First-principles data

* TaCo2Al (No. 225): HSE06 hybrid DFT lowest optical phonon at the zone centre (negative if imaginary) 195.8 cm⁻¹
* Na(110) on a Nb-ended Nb2AlC(0001) substrate: r2SCAN+rVV10 work of separation 1.47 J/m², work of adhesion (at most twice the metal's surface energy) 0.53 J/m², contact angle 0 degrees, spacing 2.88 Å
* Li3CmTe3 (No. 148): r2SCAN+rVV10 calculated band gap 2.09 eV
* K2NaAg3Sb2 (No. 166): DD-RSH-CAM calculated smallest direct gap 1.601 eV
* Li5Ni3N3 (No. 189): r2SCAN meta-GGA colour CIELAB (L*) 73, colour CIELAB (a*) 1, colour CIELAB (b*) 1, colour CIELAB (C*) 1
* C2H8CdCl2N4S2 (No. 31): r2SCAN+rVV10 bulk over shear modulus 2.00, longitudinal sound speed 3.66 km/s, transverse sound speed 2.00 km/s, mean sound speed 2.23 km/s, Debye temperature 287 K, minimum lattice thermal conductivity 0.80 W/(m K)
* ScCu8In3 (No. 160): r2SCAN meta-GGA absorption of a small sphere in water (400 to 700 nm) 14 μm²/μm³, absorption of a small sphere in water (700 to 1350 nm) 2.8 μm²/μm³
* Li2BaCdSb2 (No. 12): r2SCAN meta-GGA lowest optical phonon at the zone centre (negative if imaginary) 49.66 cm⁻¹
* Ac2ZnMnO6 (No. 12): r2SCAN+U energy above hull 0.0 meV/atom, density 9.03 g/cm³, formation energy with spin-orbit coupling -2.909 eV/atom
* C-type Pr2O3(110)/tetragonal BaTiO3(110): r2SCAN+rVV10 with HSE06 band edges (remark: 4f levels left out) valence offset (film less substrate) -0.182 eV, conduction offset (film less substrate) 1.58 eV
* Nb3VW4 (P4/mmm): r2SCAN meta-GGA plasma frequency 7.48 eV, rms Fermi velocity 7.28 ×10⁵ m/s, resistivity times mean free path 7.12 ×10⁻¹⁶ Ω m², lowest plasma frequency 6.67 eV, highest plasma frequency 7.86 eV, resistivity times mean free path along best axis 6.39 ×10⁻¹⁶ Ω m²
* Mo2Ru5AlB2 (No. 127): r2SCAN meta-GGA colour CIELAB (L*) 80, colour CIELAB (a*) 2, colour CIELAB (b*) 2, colour CIELAB (C*) 2